DFT results

The (110) surface of GdAu (Cmcm) (ending in Au over Gd) was studied in DFT (r2SCAN), where its work function equals 3.78 eV. Hole self-trapping in TlBiTe2 (thallium bismuth telluride) (R-3m, rhombohedral) was studied in r2SCAN+rVV10 (remark: no self-trapped carrier was found), where its energy gain of the trapped state over the delocalized state equals 0.00 eV. Within SevenNet-l3i5 (machine-learned potential), LaYAg3Zn (Cm, monoclinic) is found to have a polycrystalline shear modulus in the Voigt-Reuss-Hill approximation of 14.42 GPa, a Young's modulus (Voigt–Reuss–Hill average) of 40.12 GPa, an isotropic Poisson ratio (VRH) of 0.391, a longitudinal wave speed cL in a polycrystal of 3.308 km/s, a speed of sound (shear waves, polycrystal) of 1.399 km/s and a θD from the mean sound velocity of 165.2 K. C11H15BF2 (P-1) was studied in r2SCAN+rVV10, where its ΔE_hull equals 67 meV atom⁻¹, its cohesive energy per atom equals 4.79 eV atom⁻¹ and its density equals 1.38 g/cm3. Ca3MoN4 (Pmn21, orthorhombic) was studied in DFT (r2SCAN), where its electron effective mass equals 2.30 m_e. Pbcn FeAl3Si2(001) on Fm-3m SrS(100) was studied in r2SCAN+rVV10 (remark: this method failed a lab check: work of separation), where its work of separation W_sep equals 1.40 J/m2. Ag4Zn (I4/m, tetragonal) was studied in DFT (r2SCAN), where its density of states at the Fermi energy equals 0.26 per eV per atom. Within r2SCAN+rVV10, a neutral Ge vacancy in Bi2Ge2Te5 (R3m) (site 3a at 0 0 0.59, Ge-rich) is found to have a formation energy of the unrelaxed defect of 0.06 eV and a change in total magnetic moment of 0.0 μ_B. Within r2SCAN+U, La2MgMoO6 (P-1, triclinic) is found to have a computed smallest direct band-gap energy Eg,dir of 1.58 eV. Na3Ca2TaS6 (C2/m) was studied in r2SCAN + SOC, where its spin splitting ΔEVB equals 0.00 meV, its valence-band spin-splitting coefficient α equals 0.00 eV Å, its conduction-band spin splitting equals 0.00 meV and its conduction-band spin-splitting coefficient α equals 0.00 eV Å. Within r2SCAN+rVV10, C12H16CaK2N12O16 (C2/m, monoclinic) is found to have a N 2p PDOS per atom integrated over occupied states of 4.0, a nitrogen 2p band centre (filled states only, valence band top at zero) of -4.77 eV, a H 1s PDOS per atom integrated over occupied states of 0.4 and a hydrogen 1s band centre (filled states only, valence band top at zero) of -7.09 eV. Conduction electrons in Se2S (C2, monoclinic) was studied in HSE06 + SOC, where its largest ratio of power factor to scattering time at room temperature equals 11 ×10¹⁰ W/(m K² s), its largest ratio of power factor to scattering time at 600 K equals 38 ×10¹⁰ W/(m K² s) and its largest ratio of power factor to scattering time at 900 K equals 67 ×10¹⁰ W/(m K² s). Cr2RhIr (Pmm2, orthorhombic) was studied in DFT (r2SCAN), where its molecular-field ordering temperature equals 1240 K and its Weiss constant θ equals -1320 K. Within hybrid DFT (HSE06), Li2Ba2PtO6 (R-3m, rhombohedral) is found to have a computed band gap of 0.81 eV. Y3RhIr2In3 (P-62m, hexagonal) was studied in DFT (r2SCAN), where its Y 4d projected DOS at the Fermi level (states/eV per Y atom) equals 0.63, its Rh 4d projected DOS at the Fermi level (states/eV per Rh atom) equals 0.52, its Ir 5d projected DOS at the Fermi level (states/eV per Ir atom) equals 0.42, its In 5s projected DOS at the Fermi level (states/eV per In atom) equals 0.042 and its In 5p projected DOS at the Fermi level (states/eV per In atom) equals 0.55. Within DFT (r2SCAN), BiAsO4 (bismuth arsenate) (Pmn21, orthorhombic) is found to have a size of the As NMR quadrupolar coupling CQ of 40.6 MHz and a maximum arsenic nuclear quadrupole resonance (NQR) frequency of 21.5 MHz. Within r2SCAN+rVV10, C13H16O3Si (Cc, monoclinic) is found to have a conduction-band density-of-states effective mass of 15 m_e, an effective conduction band density of states (300 K) of 1.5e+21 cm⁻³, an energy offset of the second conduction band from the first of 0.00 eV, a hole effective mass mh* of 24 m_e, an effective hole mass for density of states calculations of 15 m_e and an effective density of states for holes at room temperature of 1.4e+21 cm⁻³. Within hybrid DFT (HSE06), 2H-tungsten ditelluride is found to have a computed band gap of 1.24 eV. In the lab, WTe2 (1T') shows a band gap of 0.06 eV (monolayer, film, epitaxial, approximate, spin-orbit gap, STS and ARPES). Within HSE06 + SOC, the junction between GaAsP (P fraction 0.5625) and gallium arsenide on GaAs(001) is found to have a conduction band step from GaAs0.4375P0.5625 to GaAs of -0.255 eV, a valence band step from GaAs to GaAs0.4375P0.5625 of -0.152 eV, a computed band gap of GaAs0.4375P0.5625 of 1.711 eV and a computed band gap of GaAs of 1.304 eV. RhPdZn2 (Fm-3m, cubic) was studied in DFT (r2SCAN), where its bare intraband plasma frequency ħω_p equals 5.65 eV, its energy of the lowest plasmon mode equals 19.00 eV, its localized surface plasmon resonance quality factor −ε1/ε2 at 633 nm equals 0.04, its solar absorptance αs (opaque) equals 42 %, its light transmittance τv of a 10 nm layer equals 25 % and its mean imaginary part of the interband dielectric function from 800 to 2500 nm equals 19. BaPtAuBiSb (P21/m, monoclinic) was studied in r2SCAN+rVV10, where its volume-normalized absorption cross section of a small nanosphere in water (400–700 nm) equals 19 μm²/μm³ and its volume-normalized absorption cross section of a small nanosphere in water (700–1350 nm) equals 6.8 μm²/μm³. Within r2SCAN+rVV10, KAc5S8 (I-4, tetragonal) is found to have a ΔE_hull of 0.0 meV atom⁻¹, a cohesive energy per atom of 5.67 eV atom⁻¹, a density of 6.42 g/cm3 and a DFT+SOC formation energy of -2.473 eV atom⁻¹. Li4Y3UTe8 (R-3m) was studied in r2SCAN+rVV10, where its formation energy from the elements equals -1.42 eV atom⁻¹. Li3Nb6O11 (P-3m1, trigonal) was studied in DFT (r2SCAN), where its bulk modulus divided by modulus of rigidity equals 1.88, its longitudinal sound velocity vL equals 6.27 km/s, its speed of sound (transverse waves) equals 3.50 km/s, its average speed of sound equals 3.90 km/s, its characteristic Debye temperature Θ equals 512 K and its minimum phonon thermal conductivity equals 1.4 W/(m K). Ba2CuO3 (Immm, orthorhombic) was studied in optB88-vdW (remark: without LO-TO splitting), where its ω_max(Γ) equals 427 cm⁻¹. Pmn21 silver thiophosphate (110) on Pmc21 AlGaN2(010) [wurtzite (10-10)] was studied in r2SCAN+rVV10 with HSE06 band edges, where its valence band step from AlGaN2 to Ag3PS4 equals 1.00 eV and its conduction band step from AlGaN2 to Ag3PS4 equals -1.09 eV. Within DFT (r2SCAN), NiFeS4 (P21/c, monoclinic) (at 300 K) is found to have a cubic anharmonicity of the forces at classical thermal amplitudes as a percentage of the harmonic term of 12, a Γ_4ph as a percentage of Γ_total for heat-carrying phonons of 5 and a percentage of κ_lat carried by phonon coherences of 1. Within r2SCAN+rVV10, Pnma nickel germanide (001) covered by Fm-3m nickel(100) is found to have a work of separation W_sep of 3.77 J/m2, a minimum interfacial distance of 2.27 Å and a Φ(Ni) − Φ(NiGe) of 0.47 eV. Within DFT (r2SCAN), La8Cu3O16 (P1, triclinic) is found to have a shortest Cu–O distance of 1.80 Å and a shortest La–O distance of 2.34 Å. LaYPd4Sn2 (P-6m2, hexagonal) was studied in DFT (r2SCAN), where its electrical resistivity at 300 K equals 23.0 micro-ohm cm. Within DFT (r2SCAN), Mn3Pd2Au6 (C2/m) is found to have a Mn 3d PDOS per atom integrated over occupied states of 5.5, an occupied Mn 3d band centre relative to EF of -3.39 eV, a Pd 4d PDOS per atom integrated over occupied states of 9.5, an occupied Pd 4d band centre relative to EF of -2.54 eV, an Au 5d PDOS per atom integrated over occupied states of 9.7 and an occupied Au 5d band centre relative to EF of -4.68 eV. Within DFT (r2SCAN), LaMg4Pd (Cmcm, orthorhombic) is found to have an average volume per atom of 24.0 A^3/atom.